Simulation summary

Task: estimate the DFT (r2SCAN) result for LaNi₂Sb₂ (C2/m, No. 12).
Answer: ε1 at 633 nm 0.38 and absorptive part ε2 of the complex permittivity for 633 nm light 15

Task: estimate the DFT (r2SCAN) result for Ca₂Au₃ZnGe₄ (P4̄m2, No. 115).
Answer: ε1 at 633 nm 2.5 and absorptive part ε2 of the complex permittivity for 633 nm light 13

Q: What does DFT (r2SCAN) give for HoMgIn (P6̄2m, No. 189)?
A: The ε1 at 633 nm is -5.0 and the absorptive part ε2 of the complex permittivity for 633 nm light is 26.

Task: estimate the DFT (r2SCAN) result for Sc4Ir3Zn (I4/mmm).
Answer: ε1 at 633 nm -5.9 and absorptive part ε2 of the complex permittivity for 633 nm light 11

Q: What does DFT (r2SCAN) give for Hf₂Al (P6₃/mmc, No. 194)?
A: The ε1 at 633 nm is 3.2 and the absorptive part ε2 of the complex permittivity for 633 nm light is 17.

Task: estimate the DFT (r2SCAN) result for LaIrCd (Cmcm, No. 63).
Answer: ε1 at 633 nm 0.64 and absorptive part ε2 of the complex permittivity for 633 nm light 20

Task: estimate the DFT (r2SCAN) result for Pt₇Ag₄ (C2/m, No. 12).
Answer: ε1 at 633 nm -18 and absorptive part ε2 of the complex permittivity for 633 nm light 19

Task: estimate the DFT (r2SCAN) result for LaYPd₄In₂ (P6̄m2, No. 187).
Answer: ε1 at 633 nm -5.7 and absorptive part ε2 of the complex permittivity for 633 nm light 6.2

Task: estimate the DFT (r2SCAN) result for Pt₅ZnAl₂ (Cmmm, No. 65).
Answer: ε1 at 633 nm 0.92 and absorptive part ε2 of the complex permittivity for 633 nm light 26

Task: estimate the DFT (r2SCAN) result for Ta₂Ru₃ (I4/mmm, No. 139).
Answer: ε1 at 633 nm 15 and absorptive part ε2 of the complex permittivity for 633 nm light 27

Task: estimate the DFT (r2SCAN) result for Hf₂CuGa₃ (Cm, No. 8).
Answer: ε1 at 633 nm 5.4 and absorptive part ε2 of the complex permittivity for 633 nm light 18

Task: estimate the DFT (r2SCAN) result for Mg₃Ga₂Al (Ibam, No. 72).
Answer: ε1 at 633 nm -6.2 and absorptive part ε2 of the complex permittivity for 633 nm light 59

Q: What does DFT (r2SCAN) give for SrRhPdSnSb (P4/nmm, No. 129)?
A: The ε1 at 633 nm is -5.8 and the absorptive part ε2 of the complex permittivity for 633 nm light is 8.9.

Q: What does r²SCAN+rVV10 give for BiZr₂Se₆ (C2/m, No. 12)?
A: The ε1 at 633 nm is 15 and the absorptive part ε2 of the complex permittivity for 633 nm light is 11.

Task: estimate the DFT (r2SCAN) result for SrRhBN (P4/nmm, No. 129).
Answer: ε1 at 633 nm 2.5 and absorptive part ε2 of the complex permittivity for 633 nm light 8.5

Q: What does DFT (r2SCAN) give for TaNb₂In (Cmmm, No. 65)?
A: The ε1 at 633 nm is 0.96 and the absorptive part ε2 of the complex permittivity for 633 nm light is 22.

Q: What does DFT (r2SCAN) give for AgAuAl (I4mm, No. 107)?
A: The ε1 at 633 nm is -12 and the absorptive part ε2 of the complex permittivity for 633 nm light is 16.

Task: estimate the DFT (r2SCAN) result for Pt2InSn2 (P63/mmc).
Answer: ε1 at 633 nm -1.5 and absorptive part ε2 of the complex permittivity for 633 nm light 15

Q: What does DFT (r2SCAN) give for Sc₆CoSn₂ (P6̄2m, No. 189)?
A: The ε1 at 633 nm is 2.5 and the absorptive part ε2 of the complex permittivity for 633 nm light is 16.

Q: What does DFT (r2SCAN) give for Ca₂AgSn₅ (I4̄2m, No. 121)?
A: The ε1 at 633 nm is -19 and the absorptive part ε2 of the complex permittivity for 633 nm light is 27.

Q: What does DFT (r2SCAN) give for LaNi₂Al₂ (P4/nmm, No. 129)?
A: The ε1 at 633 nm is -7.2 and the absorptive part ε2 of the complex permittivity for 633 nm light is 17.

Q: What does DFT (r2SCAN) give for PdPtAgZn (P4mm, No. 99)?
A: The ε1 at 633 nm is -6.4 and the absorptive part ε2 of the complex permittivity for 633 nm light is 16.

Q: What does DFT (r2SCAN) give for Hf2Cu2Zn15 (R-3m)?
A: The ε1 at 633 nm is 2.1 and the absorptive part ε2 of the complex permittivity for 633 nm light is 23.

Q: What does DFT (r2SCAN) give for NbRuRhGa (F4̄3m, No. 216)?
A: The ε1 at 633 nm is 23 and the absorptive part ε2 of the complex permittivity for 633 nm light is 21.

Task: estimate the DFT (r2SCAN) result for Sr₂Au₄Zn₃Ga (P4̄m2, No. 115).
Answer: ε1 at 633 nm -14 and absorptive part ε2 of the complex permittivity for 633 nm light 18

Q: What does DFT (r2SCAN) give for BaCu₂Si₂ (I4/mmm, No. 139)?
A: The ε1 at 633 nm is 0.55 and the absorptive part ε2 of the complex permittivity for 633 nm light is 10.

Q: What does DFT (r2SCAN) give for Ni20Al3B6 (Fm-3m)?
A: The ε1 at 633 nm is -4.5 and the absorptive part ε2 of the complex permittivity for 633 nm light is 18.

Task: estimate the DFT (r2SCAN) result for Nb₃V₂W₂ (C2/m, No. 12).
Answer: ε1 at 633 nm -2.7 and absorptive part ε2 of the complex permittivity for 633 nm light 26

Q: What does DFT (r2SCAN) give for SrPt3Ge (I4mm)?
A: The ε1 at 633 nm is -2.2 and the absorptive part ε2 of the complex permittivity for 633 nm light is 23.

Task: estimate the DFT (r2SCAN) result for Sr2Cu4Ge3Sb (P-4m2).
Answer: ε1 at 633 nm -5.9 and absorptive part ε2 of the complex permittivity for 633 nm light 8.7

Task: estimate the DFT (r2SCAN) result for Y3Mg3CuAgAu (P-6).
Answer: ε1 at 633 nm -11 and absorptive part ε2 of the complex permittivity for 633 nm light 17

Q: What does DFT (r2SCAN) give for YPdAs₂ (P4/nmm, No. 129)?
A: The ε1 at 633 nm is -3.2 and the absorptive part ε2 of the complex permittivity for 633 nm light is 7.0.